Computed values

PET-OMat-S (machine-learned potential) run on CuPtMo2 [P4mm] finished: cell volume (4 atoms) = 59.60 Å³
DFT-PBE run on Ta2B (ditantalum boride) [P-3m1] finished: volume of the unit cell (3 atoms) = 43.92 Å³, volume per atom = 14.64 Å³
BEEF-vdW run on KRbP2F8 [C2] finished: unit cell volume (24 atoms) = 451.7 Å³
r2SCAN+rVV10 run on WRaOS3 [P1] finished: unit cell volume = 158.5 Å³, number of atoms in the cell = 6, volume per atom = 26.41 Å³
SevenNet-l3i5 (machine-learned potential) run on Al2CN2O2 [P63/mmc] finished: volume of the unit cell (14 atoms) = 141.6 Å³, volume per atom = 10.12 Å³
DFT-r2SCAN run on Ca2Cu4GaSi3 [P-4m2] finished: unit-cell volume = 162.5 Å³, number of atoms in the cell = 10
DFT-PBEsol run on Ti2RuNiGe2 [Pmn21] finished: volume of the conventional unit cell = 171.2 Å³, number of formula units Z = 2
DFT-r2SCAN run on W2HfGe3Si3 [I4mm] finished: volume of the unit cell = 270.1 Å³, number of atoms in the cell = 18
DFT-r2SCAN run on Al3Ag5 [P4/mmm] finished: volume of the conventional unit cell = 130.6 Å³, number of formula units Z = 1
r2SCAN+rVV10 run on LiAlTe2 (lithium aluminum telluride) [Ibam] finished: unit cell volume = 466.4 Å³, number of formula units Z = 4
DFT-HSE06 run on Ta2VB4 [Immm] finished: conventional cell volume (Z = 2) = 136.3 Å³
PBE+D3(BJ) run on CuP2SbSe6 [P-31c] finished: unit cell volume = 467.0 Å³, number of formula units Z = 2, volume per atom = 23.35 Å³
PBE+D3(BJ) run on Hf2Br3Cl3 [P-62m] (remark: doubtful) finished: unit cell volume = 227.9 Å³, number of atoms in the cell = 8
r2SCAN+rVV10 run on Mg4CsSbP2 [P4/mmm] finished: unit-cell volume (Z = 1) = 218.0 Å³
DFT-r2SCAN run on Pt4Zn5Ga3 [P-43m] finished: unit cell volume (12 atoms) = 206.3 Å³
DFT-PBEsol run on La2CeIr9 [R3m] finished: cell volume (hexagonal axes, Z = 3) = 643.5 Å³
DFT-r2SCAN run on Ti3HfC2N2 [R3m] finished: volume of the unit cell (hexagonal axes) = 249.7 Å³, number of formula units Z = 3, volume per atom = 10.40 Å³
PET-OMAD-S (machine-learned potential) run on PtAg [P4/mmm] finished: volume of the unit cell (2 atoms) = 31.31 Å³, volume per atom = 15.66 Å³
PET-OMat-S (machine-learned potential) run on VTl3Se4 [I-43m] finished: unit cell volume (16 atoms) = 495.5 Å³
DFT-r2SCAN run on ReGa2N3 [P3] finished: unit-cell volume (Z = 12) = 807.8 Å³
r2SCAN+U run on MnCoF4 [P2/m] finished: unit cell volume = 148.0 Å³, number of formula units Z = 2
PBEsol+D3(BJ) run on NaAs2 [Fd-3m] finished: unit cell volume (Z = 8) = 483.5 Å³, volume per atom = 20.15 Å³
DFT-HSE06 run on GeO2 [C2/m] finished: unit cell volume (Z = 24) = 1574 Å³, volume per atom = 21.86 Å³
r2SCAN+rVV10 run on Sr3SbBr3 [Pm-3m] finished: volume of the unit cell (Z = 1) = 260.8 Å³, volume per atom = 37.26 Å³